Simulation summary

r²SCAN gives GaCuSiSe₄ (space group I4̄) an rms displacement of Si along one axis at 0 K of 4.9 pm, an rms displacement of Si along one axis at 300 K of 9.4 pm, an rms displacement of Cu along one axis at 0 K of 5.3 pm, an rms displacement of Cu along one axis at 300 K of 12.8 pm, an rms displacement of Ga along one axis at 0 K of 4.4 pm and an rms displacement of Ga along one axis at 300 K of 9.9 pm. r²SCAN gives ZnCd₃Te₄ (space group P4̄3m) an rms displacement of Zn along one axis at 0 K of 5.2 pm, an rms displacement of Zn along one axis at 300 K of 13.8 pm, an rms displacement of Cd along one axis at 0 K of 4.8 pm, an rms displacement of Cd along one axis at 300 K of 14.6 pm, an rms displacement of Te along one axis at 0 K of 4.2 pm and an rms displacement of Te along one axis at 300 K of 12.2 pm. r²SCAN predicts that Y₂CaO₄ (space group Fd3̄m) has an rms displacement of O along one axis at 0 K of 5.5 pm, an rms displacement of O along one axis at 300 K of 7.8 pm, an rms displacement of Ca along one axis at 0 K of 4.7 pm, an rms displacement of Ca along one axis at 300 K of 7.9 pm, an rms displacement of Y along one axis at 0 K of 3.5 pm and an rms displacement of Y along one axis at 300 K of 6.9 pm. r²SCAN predicts that InAgTeSe (space group Cc) has an rms displacement of Te along one axis at 0 K of 4.4 pm and an rms displacement of Te along one axis at 300 K of 14.2 pm. r²SCAN gives zinc blende ZnTe an rms displacement of Zn along one axis at 0 K of 5.0 pm, an rms displacement of Zn along one axis at 300 K of 12.8 pm, an rms displacement of Te along one axis at 0 K of 4.0 pm and an rms displacement of Te along one axis at 300 K of 11.0 pm. r²SCAN predicts that alpha-niobium oxide phosphate has an rms displacement of O along one axis at 0 K of 5.9 pm, an rms displacement of O along one axis at 300 K of 9.6 pm, an rms displacement of P along one axis at 0 K of 3.9 pm, an rms displacement of P along one axis at 300 K of 7.0 pm, an rms displacement of Nb along one axis at 0 K of 3.2 pm and an rms displacement of Nb along one axis at 300 K of 6.4 pm. r²SCAN gives GaAl3N4 (space group Pmn21) an rms displacement of N along one axis at 0 K of 4.8 pm, an rms displacement of N along one axis at 300 K of 5.8 pm, an rms displacement of Al along one axis at 0 K of 4.1 pm, an rms displacement of Al along one axis at 300 K of 5.5 pm, an rms displacement of Ga along one axis at 0 K of 3.4 pm and an rms displacement of Ga along one axis at 300 K of 5.5 pm. r²SCAN predicts that In₂CaP₂ (space group P6₃/mmc) has an rms displacement of P along one axis at 0 K of 5.0 pm, an rms displacement of P along one axis at 300 K of 9.0 pm, an rms displacement of Ca along one axis at 0 K of 5.3 pm, an rms displacement of Ca along one axis at 300 K of 10.0 pm, an rms displacement of In along one axis at 0 K of 4.0 pm and an rms displacement of In along one axis at 300 K of 9.7 pm.